Computed values

copper aluminum arsenide (CuAl35As36) in P-3m1, trigonal | DFT (PBEsol) | cell volume: 1292 Å³ | number of atoms in the cell: 72
Cl6 Gd3 N1 in C2/m, monoclinic | r²SCAN+rVV10 | unit cell volume (40 atoms): 1051 Å³ | volume per atom: 26.28 Å³